When unstrained LaGe2 (ThSi2 type (tI12), I41/amd) is measured, the band gap is 0 eV (a metal, no gap). With MS2, we obtain for alpha-ThSi2-type LaGe2 (I41/amd) (+1% uniaxial strain along [001]) a calculated energy gap of 0.00 eV. Calculations on BaPdPtGa (R3m) with r²SCAN yield a Ba 5d partial density of states at the Fermi level per eV per Ba atom of 0.43, a Pd 4d partial density of states at the Fermi level per eV per Pd atom of 0.20, a Pt 5d partial density of states at the Fermi level per eV per Pt atom of 0.22, a Ga 4s partial density of states at the Fermi level per eV per Ga atom of 0.061 and a Ga 4p partial density of states at the Fermi level per eV per Ga atom of 0.48. Calculations on MnRh$_2$ (C2/m) (in the unit cell of MnPd$_2$) with GGA-PBEsol (remark: without LO-TO splitting) yield a highest phonon wavenumber at q = 0 (without LO–TO splitting) of 200 cm-1. With a learned potential, we obtain for SrTi$_2$SnO$_6$ (I4mm) (pair: Sn Sr) a lowest two-atom swap energy from a machine-learned potential (MLIP-relaxed cells, no DFT relaxation) of -0.07 eV and an E(lowest other ordering) − E(crystal) from an ML potential (ML-relaxed cells without DFT relaxation, smallest cells only unless clearly negative in another) of -12 meV atom⁻¹.